Computed values

CsGeBr3 (P4mm) | r2SCAN+rVV10 | conventional cell volume: 168.5 Å³ | number of formula units Z: 1 | volume per atom: 33.70 Å³
Ti2Au2Cu2InAl (No. 115) | PET-OMat-S (machine-learned potential) | cell volume (8 atoms): 129.1 Å³
Ru2MnGe (No. 225) | vdW-DF2 | conventional cell volume (16 atoms): 233.1 Å³
In4GaP4Sb (No. 160) | SOGGA11 | unit cell volume (hexagonal axes): 802.9 Å³ | number of atoms in the cell: 30
TiPd6Au5 (No. 65) | r2SCAN | unit cell volume: 382.1 Å³ | number of formula units Z: 2
Ta3BiN4O4 (No. 8) | r2SCAN | conventional cell volume (Z = 2): 341.8 Å³
NaAsSeS (No. 9) | r2SCAN | volume of the unit cell (Z = 4): 402.6 Å³
Ni2Ag2Zn (No. 139) | r2SCAN | unit cell volume (10 atoms): 135.6 Å³
Rb2TaNbO6 (No. 123) | optB88-vdW | volume of the conventional unit cell: 133.6 Å³ | number of formula units Z: 1
Pt3Tl (Pm-3m) | PET-OMAD-S (machine-learned potential) | unit cell volume: 65.59 Å³ | number of atoms in the cell: 4
MnAu8Cu2 (C2/m) | PBEsol | conventional cell volume: 347.6 Å³ | number of atoms in the cell: 22
RuRh (No. 51) | optB88-vdW | unit cell volume (4 atoms): 55.50 Å³
Cu2GaBO4 (I-4) | PBEsol | unit cell volume (Z = 2): 154.7 Å³
BaSrF2Cl2 (Imma) | PBE | cell volume: 534.8 Å³ | number of formula units Z: 4
Er3Pt (No. 62) | r2SCAN | unit cell volume (16 atoms): 422.6 Å³ | volume per atom: 26.41 Å³
Na2Ba4C12H7 (No. 187) | r2SCAN+rVV10 | volume of the conventional unit cell: 351.5 Å³ | number of formula units Z: 1